First-principles data

compound; symmetry; case; method; remark; result; measured
Ba2IrO4; I4/mmm, No. 139; dilute Ag solute; DFT-r2SCAN; it replaces Ir; "heat of solution ΔH_sol at the solubility limit 0.85 eV; solute relaxation volume 13.7 Å³ per solute atom; impurity moment μ_imp 0.4 μB"; -
LaSbO4 (lanthanum orthoantimonate); Cmmm, No. 65; -; DFT-r2SCAN; -; theoretical band gap 1.61 eV; -
HfBeB; P-6m2, No. 187; -; DFT-r2SCAN; -; Fermi-level density of states 0.30 per eV per atom; -
C20H36NiS8; P-1; -; DFT-HSE06; -; "theoretical Eg^dir 0.85 eV; theoretical Eg^SOC 0.70 eV"; -
CaIn2P2; P6_3/mmc, No. 194; -; r2SCAN+rVV10; -; magnetization M 0.00 μB per atom; -
VSn3Se8; P2/m, No. 10; -; DFT (LDA); -; "density of states within about 0.4 eV of the Fermi energy 0.475 states/eV per atom; near-EF spin polarization 33.58 %; largest atomic spin magnetic moment 0.825 μB"; -
Gd3Y13O24; C2, No. 5; (21-1) face, top layer 3 O, then 3 O, 3 O, 3 O and GdY5, from the bulk band edges; DFT-HSE06; -; surface electron affinity χ 1.27 eV; -
C9H6O4Zn; P2_1/c, No. 14; -; r2SCAN + SOC; -; bandgap (r2SCAN, SOC included) 3.26 eV; -
URuGa5; P4/mmm; +0.8% uniaxial strain along [001]; DFT-PBEsol; -; "lattice parameter a 4.276 Å; c-axis lattice parameter 6.726 Å; ρ_calc 9.286 g/cm³; average nearest-neighbor distance ⟨dNN⟩ 2.643 Å; d_min(U–first shell) 2.944 Å; maximum first-shell U–neighbour separation r_max 3.363 Å"; unstrained URuGa5 (HoGa5Co type, P4/mmm): c = 6.8 Å
NiGaSi2O6; R3, No. 146; R3 configuration, 50% heteroatomic pairs; vdW-DF2; -; "density of states within about 0.4 eV of the Fermi energy 0.185 states/eV per atom; near-EF spin polarization -44.06 %; largest atomic spin magnetic moment 1.530 μB"; -
Ca3InGa3; C2/m; -; DFT-r2SCAN; -; Fermi-level density of states 0.47 per eV per atom; -
Ta2BeP; P2_1/m, No. 11; -; DFT-r2SCAN; -; "plasma energy 4.95 eV; rms electron group velocity at EF 5.41 ×10⁵ m/s; resistivity–mean free path product (ρλ) 12.2 ×10⁻¹⁶ Ω m²; plasma frequency along the direction where it is lowest 3.99 eV; maximum Drude plasma frequency 5.43 eV; ρ0λ along the best axis 10.6 ×10⁻¹⁶ Ω m²"; -
gamma-cobalt metavanadate; P-1, No. 2; (010) face, top layer O (out of 3 O), then 2 O (out of 3 O) and V; r2SCAN+U; -; mean tensile surface stress (τ11 + τ22)/2 -0.4 N/m; -
Li5Ni4GaTi2O12; C2, No. 5; -; DFT-r2SCAN; -; mean atomic volume 8.7 A^3/atom; -
Sc4AgZnAl2; R-3m, No. 166; -; DFT-r2SCAN; -; "electric field gradient (EFG) Vzz at silver nuclei 0.27 ×10²¹ V/m²; asymmetry parameter η of the Ag EFG tensor 0.00; electric field gradient (EFG) Vzz at zinc nuclei -0.16 ×10²¹ V/m²; asymmetry parameter η of the Zn EFG tensor 0.00; absolute value of eQV_zz/h at the zinc nucleus 0.476 MHz; frequency of the uppermost Zn NQR line 0.143 MHz"; -
Dy5Tc2O12; C2/m, No. 12; -; DFT-r2SCAN; 4f levels left out; theoretical Eg^dir 0.21 eV; -
Ce2PtIn8; P4/mmm, No. 123; -; DFT-r2SCAN; -; largest on-site spin moment (sphere-integrated) 0.98 μB; -
RbLi6SbO6; R-3m, No. 166; -; DFT-r2SCAN; -; "κph,a (300 K, r2SCAN BTE) 9.08 W/mK; lattice thermal conductivity along the b axis at 300 K (BTE, r2SCAN) 9.08 W/mK; lattice thermal conductivity along the c axis at 300 K (BTE, r2SCAN) 9.70 W/mK; Λ50 at 300 K (phonon BTE, r2SCAN) 52.0 nm; Tr(κL)/3 of the isotopically pure material at 300 K (BTE, r2SCAN functional) 9.50 W/mK; four-phonon contribution to the total scattering rate of heat-carrying phonons at 300 K (BTE, r2SCAN) 5.0 %"; -
MnRh; Cmmm; -; DFT-r2SCAN; -; E_form -0.38 eV/atom; -
CeIr2B2; Fddd, No. 70; -; DFT-r2SCAN; -; magnetization M 0.22 μB per atom; -
Nb2Ni2Al; Cmmm; -; DFT-r2SCAN; -; "electric field gradient (EFG) Vzz at niobium nuclei 1.91 ×10²¹ V/m²; asymmetry parameter η of the Nb EFG tensor 0.15; absolute value of eQV_zz/h at the niobium nucleus 14.8 MHz; frequency of the uppermost Nb NQR line 2.46 MHz; electric field gradient (EFG) Vzz at nickel nuclei 2.43 ×10²¹ V/m²; asymmetry parameter η of the Ni EFG tensor 0.50"; -
TlAg2AuF8; P-1, No. 2; -; DFT-r2SCAN; -; "n(Tl 6s) per atom summed over filled states 0.7; occupied Tl 6s band center relative to the valence band maximum -6.39 eV; n(Tl 6p) per atom summed over filled states 0.5; occupied Tl 6p band center relative to the valence band maximum -4.36 eV; n(Ag 4d) per atom summed over filled states 9.9; occupied Ag 4d band center relative to the valence band maximum -0.67 eV"; -
Al6Si5; R-3c, No. 167; -; DFT-PBEsol; -; theoretical minimum direct energy gap 0.881 eV; -
NaPtAsS2; P2_1, No. 4; -; r2SCAN, over all directions; -; conduction-band effective mass 0.63 mₑ; -